Simulation summary

Compound	Symmetry	System	Theory	Remark	Energy of substitution [eV]
GaGeO3	P-31m	Al substituting for Ga, 1 in 6	WC	doubtful: it includes the strain energy of another functional's geometry	-3.0
δ′-Ti2N	-	Bi replacing Ti (Bi_Ti), 1 out of 20	rev-vdW-DF2	doubtful: it includes the strain energy of another functional's geometry	5.1
CaPt3B	P4mm	O substituting for B, 1 in 8	DFT (PBEsol)	doubtful	1.0
SiC2N4	No. 224	Ge replacing N (Ge_N), 1 out of 16	SCAN+rVV10	doubtful: it includes the strain energy of another functional's geometry	5.5
Ba3Sn2O7	Cmmm	S substituting for O (site 4 of 4), 1 in 14	OFR2	-	1.2
Bi3Te2S	No. 164	Pt replacing Bi (Pt_Bi) (next to 3 S), 1 out of 18	SevenNet-l3i5 (machine-learned potential)	doubtful: it includes the strain energy of another functional's geometry	0.8
AgCuHgSiS4	No. 82	Sb replacing S (Sb_S), 1 out of 16	hybrid DFT (HSE06)	doubtful: it includes the strain energy of another functional's geometry	2.0
LN-type ZnSnO3	-	Sc replacing Sn (Sc_Sn), 1 out of 8	DFT (r2SCAN)	-	-2.9
ScRuPtSn	No. 119	Sb replacing Sn (Sb_Sn), 1 out of 8	TPSS	doubtful: it includes the strain energy of another functional's geometry	0.4
Ba2MgAl3Ge4	No. 21	Ga replacing Al (Ga_Al) (5-fold site), 1 out of 9	hybrid DFT (HSE06)	-	0.0
HfTaC2	No. 156	Zr replacing Hf (Zr_Hf) (site 1 of 3), 1 out of 9	DFT (r2SCAN)	doubtful	0.3
Ag2BiSbSe4	No. 74	I replacing Se (I_Se) (next to 3 Ag, 1 Bi and 2 Sb), 1 out of 16	rMS-RPBEl	doubtful: it includes the strain energy of another functional's geometry	0.8
BaSr4Zn	No. 123	Al replacing Zn (Al_Zn), 1 out of 4	DFT (r2SCAN)	doubtful	0.0
SrIrRh2Ga4	R-3m	Na substituting for Sr, 1 in 4	OFR2	doubtful: it includes the strain energy of another functional's geometry	1.4
CaAl2B2O7	R32	In substituting for Al, 1 in 8	DFT (PBEsol)	-	4.5
Ti4Co7Ge6	No. 229	Ir replacing Ge (Ir_Ge), 1 out of 12	optPBE-vdW	doubtful: it includes the strain energy of another functional's geometry	0.6
AuCu2Zn	No. 25	In replacing Zn (In_Zn), 1 out of 8	hybrid DFT (HSE06)	-	0.3
Ti2RuAu	No. 123	Hf replacing Ti (Hf_Ti), 1 out of 16	SevenNet-l3i5 (machine-learned potential)	-	-0.1
C40 CrSi2	-	Ru replacing Si (Ru_Si), 1 out of 18	DFT (PBEsol)	-	2.2
rocksalt YN	No. 225	Pb replacing Y (Pb_Y), 1 out of 16	DFT (LDA)	doubtful: it includes the strain energy of another functional's geometry	6.0
YScInAl	No. 99	Cd replacing In (Cd_In), 1 out of 8	r²SCAN+SOC	doubtful: it includes the strain energy of another functional's geometry	0.2